| crystal | space group | functional | remark | result |
|---|---|---|---|---|
| NbSeF2 | Imma | r2SCAN+rVV10 | - | volume of the unit cell 1236 Å³; number of atoms in the cell 64 |
| tetragonal AlCu2Ti | P4mm, #99 | PBEsol | - | volume of the unit cell (4 atoms) 53.61 Å³; volume per atom 13.40 Å³ |
| orthorhombic CoH7K2 | Imm2, #44 | PBEsol | - | volume of the unit cell 258.8 Å³; number of formula units Z 2 |
| triclinic As2MnPd3 | P-1, #2 | r²SCAN | - | volume of the unit cell 188.0 Å³; number of atoms in the cell 12; volume per atom 15.67 Å³ |
| orthorhombic Hf3Ir6Mg2Mn | Immm, #71 | PBEsol | - | volume of the unit cell 376.5 Å³; number of formula units Z 2 |
| cubic AsAuCa2 | Fm-3m, #225 | CHGNet 0.3.0 (machine-learned potential) | - | volume of the unit cell 388.6 Å³; number of formula units Z 4 |
| trigonal S3TeV2 | P3m1, #156 | LDA | doubtful | volume of the unit cell 106.0 Å³; number of formula units Z 1 |
| Sc2ZnN | Cmcm | r²SCAN | - | volume of the unit cell 240.8 Å³; number of atoms in the cell 16 |
| cubic LaZn | Pm-3m, #221 | PBE | - | volume of the unit cell (2 atoms) 53.49 Å³; volume per atom 26.75 Å³ |
| SrPb2IrO6 | P21/c | r²SCAN | - | volume of the unit cell (20 atoms) 299.8 Å³ |
| orthorhombic GaIn4N5 | Immm, #71 | MS-PBEl | - | volume of the unit cell 244.4 Å³; number of atoms in the cell 20 |
| hexagonal Cu4Ga2Ti3 | P-62m, #189 | vdW-DF3-opt1 | - | volume of the unit cell 125.3 Å³; number of formula units Z 1 |
| rhombohedral Al4AsPSb2 | R3m, #160 | r2SCAN+rVV10 | - | volume of the unit cell (hexagonal axes) 605.3 Å³; number of formula units Z 3 |
| wurtzite AgBr | - | PW91 | - | volume of the unit cell 124.9 Å³; number of formula units Z 2 |
| Sr2Nb2O7 | Cmc21 | SevenNet-0 (machine-learned potential) | - | volume of the unit cell (Z = 4) 636.6 Å³ |
| tetragonal HfOSc3 | P4/mmm, #123 | r2SCAN+rVV10 | - | volume of the unit cell 92.40 Å³; number of formula units Z 1 |